amorphous B0.5Hf0.5O1.27N0.32 on GaN by r²SCAN with hybrid band edges (remark: a learned potential made the glass; this method failed a lab check: barrier for electrons) → electron barrier 2.22 eV
InCrO2 [C2/m, No. 12] by SCAN+rVV10 → net magnetic moment 0.00 μB per atom
ordered Sn0.5Ge0.5Te [Cm, No. 8], temperature: 900, bands: hse06, carriers: holes, doping: 19 by AMSET without the carriers' screening of phonons (r²SCAN's bands fitted to HSE06's, with spin-orbit coupling) → share of polar phonons in the pure crystal's scattering of holes at 900 K 56 %, rate at which polar phonons scatter holes in the pure crystal at 900 K 65.3 per ps, Seebeck coefficient with 10¹⁹ holes per cm³ at 900 K by AMSET 382 μV/K
K3SrCd2Cl9 [P-3m1, No. 164] by r²SCAN+rVV10 shifted to the HSE06 gap → refractive index at long wavelengths 1.66, electronic permittivity 2.74, refractive index at 589 nm 1.68, birefringence at long wavelengths 0.006, birefringence at 589 nm 0.006, Abbe number 38